LiLa4NiO8 in Cmmm by r2SCAN+U -> volume of the conventional unit cell 363.2 Å³, number of formula units Z 2
ThSiO4 in P21/c by r2SCAN+rVV10 -> volume of the conventional unit cell (24 atoms) 295.7 Å³